Sn3GeO8 in I-42m; rigid-ion Morse (force field); volume of the unit cell: 269.6 Å³; number of formula units Z: 2
Cr3B4 in Immm; HSEsol; conventional cell volume: 115.4 Å³; number of formula units Z: 2
CdRbSbBr3Cl3 in P1; OFR2; unit cell volume: 298.1 Å³; number of atoms in the cell: 9
InCuTeS in P1; r2SCAN; cell volume V (Z = 4): 407.4 Å³; volume per atom: 25.46 Å³
PdLa2Mg2 in I4/mmm; PET-MAD-S 1.6 (machine-learned potential); unit cell volume: 267.2 Å³; number of atoms in the cell: 10; volume per atom: 26.72 Å³
Ti2NiTe4 in C2/m; PBE; volume of the conventional unit cell: 322.0 Å³; number of atoms in the cell: 14
Y2PTe2Se in P-3m1; PBEsol; unit-cell volume (Z = 1): 148.7 Å³
CuCd2GeO4 in Cm; PBEsol; cell volume V: 222.7 Å³; number of atoms in the cell: 16; volume per atom: 13.92 Å³
Ru2PtNiSi4 in Pm; MACE-MPA-0 (machine-learned potential); volume of the conventional unit cell: 110.4 Å³; number of formula units Z: 1
SiSe2 in Ibam; r2SCAN+D3(BJ); volume of the unit cell: 336.1 Å³; number of atoms in the cell: 12
IrPdNi4Ge4Si2 in I4mm; MACE-MPA-0 (machine-learned potential); unit-cell volume: 335.8 Å³; number of formula units Z: 2; volume per atom: 13.99 Å³
double perovskite MoCoBa2O6; r2SCAN; conventional cell volume: 522.8 Å³; number of atoms in the cell: 40
WH in P6_3/mmc; r2SCAN+SOC; volume of the conventional unit cell: 35.10 Å³; number of formula units Z: 2; volume per atom: 8.775 Å³
Pb3GeO in Pm-3m; PBEsol; cell volume V: 120.0 Å³; number of formula units Z: 1
Lu7LaSi8O28 in P1; PBEsol; cell volume (Z = 1): 522.8 Å³
Sn2Co2CuAg3 in Amm2; PBEsol; cell volume V (16 atoms): 250.0 Å³
CuNi8Pa2Si in Pmmm; r2SCAN; volume of the unit cell: 159.1 Å³; number of formula units Z: 1; volume per atom: 13.26 Å³
VTiC2 in R-3m; r2SCAN; unit cell volume (hexagonal axes): 113.6 Å³; number of formula units Z: 3; volume per atom: 9.470 Å³
GaCuGeS4 in I-4; r2SCAN; volume of the unit cell (Z = 2): 287.3 Å³; volume per atom: 20.52 Å³
Bi3SbAsSe2 in P-1; r2SCAN; cell volume (Z = 2): 433.2 Å³
Co5Na2O10 in P-1; r2SCAN+U; cell volume V (17 atoms): 189.9 Å³
Cd2Zn3S5 in C2; r2SCAN; conventional cell volume: 433.9 Å³; number of formula units Z: 2
TiO2 in P3_221; PBE; conventional cell volume: 181.9 Å³; number of atoms in the cell: 9; volume per atom: 20.22 Å³
AuS in F-43m; MACE-MPA-0 (machine-learned potential); cell volume V (Z = 4): 183.6 Å³; volume per atom: 22.95 Å³
GeAs2S2Te2 in Pmm2; r2SCAN; cell volume (Z = 2): 359.5 Å³
HgCd2Te3 in I-4m2; PBE; unit cell volume: 430.2 Å³; number of formula units Z: 2; volume per atom: 35.85 Å³
NiCr4InSe8 in F-43m; vdW-DF2 (remark: doubtful: the cell isn't fully relaxed); conventional cell volume: 1314 Å³; number of formula units Z: 4
SiCl3 in R-3; PBEsol+D3; cell volume (hexagonal axes, Z = 6): 649.8 Å³
Au in Im-3m; r2SCAN+rVV10; unit-cell volume (2 atoms): 34.77 Å³; volume per atom: 17.38 Å³
MnYBaO4 in Pnma; r2SCAN+U; unit cell volume: 767.8 Å³; number of atoms in the cell: 56
Al4P2AsSb in P-42m; PBEsol; volume of the conventional unit cell (8 atoms): 184.7 Å³; volume per atom: 23.09 Å³
In2Co in P-1; r2SCAN; cell volume V (Z = 8): 444.7 Å³